Simulation summary

[r2SCAN meta-GGA] Pd3In7 (Im-3m, cubic): average linear thermal expansion coefficient at 1000 K = 14.8 ×10⁻⁶ K⁻¹
[r²SCAN+rVV10] NaIn5S8 (F-43m, cubic): ΔH_f = -0.85 eV per atom
[rev-vdW-DF2] Hf2ZrSnS7Te (Cm, monoclinic), superlattice period 1 + 1: ΔH_f = -1.30 eV per atom
[r²SCAN+rVV10 with HSE06 band edges] Mg2HgCdSe4 (I-42m, tetragonal), Li_{Cd}, in the growth environment that most promotes this defect: defect formation energy E^f for a mid-gap Fermi level = 0.41 eV
[r²SCAN with HSE06 band edges] ZnMo2O7 (P21, monoclinic), Mo_{Zn}, in the growth environment that most promotes this defect: defect formation energy E^f for a mid-gap Fermi level = 1.91 eV
[r²SCAN+U and PBEsol+U] Bi3FeO7 (P21, monoclinic): frequency of the most intense IR-active phonon = 215 cm^-1, integrated intensity of the strongest infrared absorption band = 1160 km/mol, infrared intensity sum = 11620 km/mol, highest longitudinal-optic (LO) polar mode frequency = 640 cm^-1
[DFT (PBEsol)] Pt5PdGe3 (Amm2, orthorhombic): computed band gap E_g = 0.00 eV
[Boltzmann equation in the hybrid HSE06] Mg2MnWO6 (R3, rhombohedral) (remark: without scattering by spins): ratio of largest to smallest principal lattice thermal conductivity at 300 K from the phonon Boltzmann equation at the HSE06 level = 1.01, lowest directional lattice thermal conductivity at 300 K from the Boltzmann transport equation with HSE06 = 5.08 W/mK, orientation-averaged phonon thermal conductivity at 300 K calculated with the HSE06 hybrid functional = 5.11 W/mK
[r2SCAN meta-GGA] Ni12Ge3Sb (P4/mmm, tetragonal): plasma energy ħω_p = 2.19 eV, root-mean-square Fermi velocity = 2.73 ×10⁵ m/s, ρλ = 30.1 ×10⁻¹⁶ Ω m², lowest free-carrier plasma energy = 1.85 eV, maximum Drude plasma frequency = 2.33 eV, ρλ product along the best axis = 26.2 ×10⁻¹⁶ Ω m²
[optPBE-vdW] HfS (P63/mmc, hexagonal): atomic volume = 17.3 Å³ per atom
[r2SCAN meta-GGA] LiTlCrO4 (P63, hexagonal): band gap pressure coefficient = -83.7 meV/GPa, computed dE_g/d ln V = 2.64 eV, computed direct-gap volume deformation potential a_V = 1.42 eV, bulk modulus = 31.5 GPa
[EAM (force field)] Cu2Al3 (P-3m1, trigonal), +1% uniaxial strain parallel to [11-20]: lowest optical phonon frequency at Γ (imaginary shown as negative) = 177.2 cm^-1
[HSE06 hybrid DFT] Hg3Se2Cl2 (I213, cubic), Cl_{i}: charge-state transition level (−1/+1) referenced to the VBM = 2.23 eV, charge-state transition level (−1/+1) under the CBM = 0.66 eV
[r²SCAN+rVV10] ordered Mg0.2Cd0.8Te (I-4m2, tetragonal): percentage change in lattice constant a for a volume change of 1% = 0.33, percent change in lattice parameter c per 1% change in volume = 0.34
[r²SCAN+SOC] C3H9Al3NO14P3 (Cc): SOC-induced valence-band spin splitting = 0.00 meV, conduction-band spin splitting = 0.00 meV
[DFT (PBEsol)] chalcopyrite CdGeP2 (I-42d, tetragonal), -1% uniaxial strain parallel to [001]: lowest optical phonon frequency at Γ (imaginary shown as negative) = 59.59 cm^-1
[HSE06 hybrid DFT] CsCoO2 (I-42d): computed band gap E_g = 2.88 eV
[r²SCAN with HSE06 band edges] IrGa on AlN(000-1) (remark: this method failed its lab check): n-type barrier height = 2.87 eV, p-type barrier height = 2.73 eV
[DFT (PBEsol)] NaLiNb2S4 (P-3m1, trigonal): lowest optical phonon frequency at Γ (imaginary shown as negative) = 57.42 cm^-1, mean electronic dielectric constant ε_∞ = 11.48, directionally averaged long-wavelength refractive index = 3.388
[r2SCAN meta-GGA] Pa3AsN4 (R-3m, rhombohedral), He_{i}: E_bind (single He interstitial) = -1.11 eV, relaxation volume Ω_rel of an interstitial helium atom = 2.1 Å3, change in total magnetization of the cell upon insertion of one He atom = 0.00 μB
[r2SCAN meta-GGA] Sc3Cu4Sn2 (P-62m, hexagonal): L* value = 76, CIE 1976 a* coordinate = -1, color parameter b* = 4, CIELAB chroma C* = 4
[r2SCAN meta-GGA] InSe (I4/mmm, tetragonal): ρ × λ (worst axis) = 498 ×10⁻¹⁶ Ω m²
[r2SCAN meta-GGA] Pb3Mo/amorphous Al2O3 gate stack (remark: a learned potential made the glass; this method failed a lab check: effective work function on HfO₂): effective work function of the metal on the dielectric = 4.06 eV
[r²SCAN+SOC] ReNCl4 (I4, tetragonal), n-type carriers (remark: The undoped crystal's own electrons and holes change the coefficient by 10 μV/K or more up to 10¹⁹ per cm³ at 900 K, and the second set's often at heavier doping and lower temperature too. Those values hang on the gap, and on giving electrons and holes the same relaxation time. r2SCAN usually makes a gap too narrow. HSE06 gives these bands a gap of 1.87 eV): thermoelectric power at 900 K and a carrier density of 1e+18 cm⁻³ = -306 μV/K, thermoelectric power at 900 K and a carrier density of 1e+19 cm⁻³ = -524 μV/K, thermoelectric power at 900 K and a carrier density of 1e+20 cm⁻³ = -339 μV/K, thermoelectric power at 900 K and a carrier density of 1e+21 cm⁻³ = -148 μV/K